{"formula": "SrIr3Si2", "sg": "#74", "xc": "r2SCAN meta-GGA", "interband ε2 (0.5 eV)": 40, "interband ε2 (0.75 eV)": 26, "interband ε2 (1 eV)": 26, "interband ε2 (1.25 eV)": 25, "interband ε2 (1.5 eV)": 17, "interband ε2 (2 eV)": 10}
{"formula": "HfZrCu4Al2", "sg": "P-6m2", "xc": "r2SCAN meta-GGA", "interband ε2 (0.5 eV)": 15, "interband ε2 (0.75 eV)": 18, "interband ε2 (1 eV)": 18, "interband ε2 (1.25 eV)": 20, "interband ε2 (1.5 eV)": 22, "interband ε2 (2 eV)": 21}
{"formula": "Sr4Pd", "sg": "#139", "xc": "r2SCAN+rVV10", "interband ε2 (0.5 eV)": 57, "interband ε2 (0.75 eV)": 48, "interband ε2 (1 eV)": 32, "interband ε2 (1.25 eV)": 23, "interband ε2 (1.5 eV)": 11, "interband ε2 (2 eV)": 6.2}
{"formula": "BaCu2Sn", "sg": "P63/mmc", "xc": "r2SCAN meta-GGA", "interband ε2 (3 eV)": 6.6, "interband ε2 (5 eV)": 4.2}
{"formula": "BaSr2In2Sb4", "sg": "#12", "xc": "r2SCAN+rVV10", "interband ε2 (3 eV)": 14, "interband ε2 (5 eV)": 7.6}
{"formula": "Y6Ag16Al7", "sg": "#225", "xc": "r2SCAN meta-GGA", "interband ε2 (0.5 eV)": 135, "interband ε2 (0.75 eV)": 70, "interband ε2 (1 eV)": 45, "interband ε2 (1.25 eV)": 36, "interband ε2 (1.5 eV)": 21, "interband ε2 (2 eV)": 12}
{"formula": "Nb2MnFe3", "sg": "#194", "xc": "r2SCAN meta-GGA", "interband ε2 (0.5 eV)": 104, "interband ε2 (0.75 eV)": 86, "interband ε2 (1 eV)": 62, "interband ε2 (1.25 eV)": 49, "interband ε2 (1.5 eV)": 39, "interband ε2 (2 eV)": 31}
{"formula": "RhPd3", "sg": "#139", "xc": "r2SCAN meta-GGA", "interband ε2 (3 eV)": 11, "interband ε2 (5 eV)": 4.9}
{"formula": "NaLi2In6", "sg": "#71", "xc": "r2SCAN meta-GGA", "interband ε2 (3 eV)": 15, "interband ε2 (5 eV)": 2.8}
{"formula": "PtSn4", "sg": "#68", "xc": "r2SCAN meta-GGA", "interband ε2 (3 eV)": 19, "interband ε2 (5 eV)": 6.1}
{"formula": "Pd9PtSn2", "sg": "#123", "xc": "r2SCAN meta-GGA", "interband ε2 (3 eV)": 12, "interband ε2 (5 eV)": 5.7}
{"formula": "Ca3Au3Al", "sg": "#12", "xc": "r2SCAN meta-GGA", "interband ε2 (0.5 eV)": 93, "interband ε2 (0.75 eV)": 52, "interband ε2 (1 eV)": 36, "interband ε2 (1.25 eV)": 24, "interband ε2 (1.5 eV)": 17, "interband ε2 (2 eV)": 9.5}